DFT results

According to DFT (r2SCAN), CaHf(AsO4)2 (C2/m) has a ΔE_hull of 30 meV atom⁻¹, a cohesive energy of 5.45 eV atom⁻¹, a density of 4.90 g/cm3 and a SOC-corrected formation energy of -2.370 eV atom⁻¹. According to DFT (r2SCAN), Co1 Sc3 Zn2 (P4/mmm, No. 123) has a magnetic moment of 0.07 μ_B/atom. According to DFT-PBEsol, Cd2 Te3 Zn1 (Cmc2_1, No. 36) (remark: doubtful) has an average ε_∞ of 8.726 and an orientationally averaged refractive index in the long-wavelength limit of 2.954. According to r2SCAN+rVV10, Bi2 La6 N1 O1 (Fm-3m, No. 225) has a N_5d(E_F) of La in states/(eV·La atom) of 1.13, a N_4f(E_F) of La in states/(eV·La atom) of 0.19, a N_6s(E_F) of Bi in states/(eV·Bi atom) of 0.018, a N_6p(E_F) of Bi in states/(eV·Bi atom) of 0.19, a N_2p(E_F) of O in states/(eV·O atom) of 0.069 and a N_2p(E_F) of N in states/(eV·N atom) of 0.082.